1. ScAu2 in I4/mmm: DFT-PBE density ρ 12.98 g cm⁻³, energy above the lowest-energy combination of other phases -121 meV per atom, cohesive energy 4.23 eV atom⁻¹, DOS at EF 0.37 per eV per atom